When VSn4Te10 in P-3m1 is calculated with DFT-LDA (remark: another spin order may be lower), the net moment per formula unit is 1.80 μB. When Hg2NiPdS4 in C2/c is calculated with r²SCAN+rVV10, the net moment per formula unit is 0.00 μB. When CsNaPdTe2 in #44 is calculated with r²SCAN+rVV10, the net moment per formula unit is 0.00 μB. When Al32BiAs31 in #215 is calculated with r²SCANh, the net moment per formula unit is 0.00 μB. We ran DFT (r2SCAN) on K2S2O6 in P321 and found that its net moment per formula unit is 0.00 μB. When NbNi5Zn2Sb2 in #139 is calculated with DFT (r2SCAN) (remark: the magnetic order is undecided), the net moment per formula unit is 0.00 μB. We ran HSE06+D3 on TlYSe2 in I4/mcm and found that its net moment per formula unit is 0.00 μB. We ran DFT (PBE) on PtCuTi in #216 (remark: another spin order may be lower) and found that its net moment per formula unit is 0.92 μB. We ran hybrid DFT (HSE06) on LiOsBi2O6 in R3 (remark: other calculations of this phase find no net moment) and found that its net moment per formula unit is 3.0 μB. When Zr2Te3I4 in #8 is calculated with r²SCAN+D4, the net moment per formula unit is 0.00 μB. When Ni3Ag3O4 in #166 is calculated with hybrid DFT (HSE06) (remark: doubtful: the cell isn't fully relaxed; another spin order may be lower), the net moment per formula unit is 5.0 μB. When Mo2Mn4Zn4GaAl2B2 in #65 is calculated with DFT (r2SCAN), the net moment per formula unit is 0.00 μB. We ran r²SCAN+U on KFe3F9 in Amm2 and found that its net moment per formula unit is 0.00 μB. When CrO2 in #205 is calculated with DFT (r2SCAN), the net moment per formula unit is 2.00 μB. When Na6Li16CaP8 in #225 is calculated with r²SCAN+rVV10, the net moment per formula unit is 0.00 μB. When Sm2WSiO8 in #119 is calculated with DFT (r2SCAN) (remark: 4f moments left out), the net moment per formula unit is 0.00 μB.